When SiF2 (Cmcm) is calculated with HSE06 hybrid DFT, the volume of the unit cell is 233.5 Å³, the number of atoms in the cell is 12 and the volume per atom is 19.46 Å³.